Calculated properties

[r2SCAN+rVV10 with HSE06 band edges] Rh(001) on InTaO4(010): electron injection barrier = 2.11 eV
[r2SCAN+rVV10 shifted to the HSE06 gap] TlPb2LaSe4 (P2/m): 589 nm index of refraction with vibration direction approximately normal to (100) = 3.91, refractive index along the b axis at 589 nm = 3.94, refractive index at 589 nm at 4° to the c axis = 3.99
[HSE06 with spin–orbit coupling] Sr2Zn2O2TeSe (P3m1), electrons: Seebeck coefficient (1e+18 cm⁻³ doping, 900 K) = -470 uV/K, Seebeck coefficient (1e+19 cm⁻³ doping, 900 K) = -276 uV/K, Seebeck coefficient (1e+20 cm⁻³ doping, 900 K) = -106 uV/K
[r²SCAN] Sc2Pt4AlGe (Amm2): ρλ along the worst axis = 47.1 ×10⁻¹⁶ Ω m²